We ran r2SCAN meta-GGA on Ti$_{3}$CuPt$_{2}$ (No. 123) and found that its volume of the unit cell (Z = 1) is 89.39 Å³.
When CrVO4-type AlPO$_{4}$ is calculated with DFT-LDA, the unit cell volume (24 atoms) is 226.3 Å³.
We ran GGA-PBEsol on Hf$_{2}$Si (No. 140) and found that its cell volume V (Z = 4) is 217.8 Å³ and its volume per atom is 18.15 Å³.
We ran SevenNet-l3i5 (machine-learned potential) on In$_{3}$GaAl$_{2}$As$_{6}$ (No. 8) and found that its volume of the conventional unit cell (24 atoms) is 638.3 Å³.
We ran GGA-PBEsol on Pt$_{5}$AlSi (No. 123) and found that its volume of the conventional unit cell is 104.2 Å³ and its number of formula units Z is 1.
When MnNiRuSb (No. 216) is calculated with r2SCAN meta-GGA, the unit cell volume (16 atoms) is 233.4 Å³.
When Ba2SrSnO (P4/mmm) is calculated with MS0, the volume of the conventional unit cell (Z = 1) is 155.3 Å³.
We ran r2SCAN meta-GGA on CuGe$_{2}$P$_{3}$ (No. 44) and found that its cell volume is 229.3 Å³ and its number of formula units Z is 2.
We ran r2SCAN meta-GGA on Fe$_{4}$Co$_{8}$AlSi$_{3}$ (No. 166) and found that its unit-cell volume (hexagonal axes) is 530.9 Å³ and its number of atoms in the cell is 48.
When AgZn2 (I4/mcm) is calculated with SevenNet-0 (machine-learned potential), the cell volume V is 207.1 Å³ and the number of atoms in the cell is 12.
When TaPt2Al3 (P4/mmm) is calculated with PET-OMat-S (machine-learned potential), the conventional cell volume (6 atoms) is 92.39 Å³ and the volume per atom is 15.40 Å³.
We ran r2SCAN meta-GGA on PtRh$_{5}$Se$_{8}$ (No. 216) and found that its unit cell volume is 1105 Å³ and its number of atoms in the cell is 56.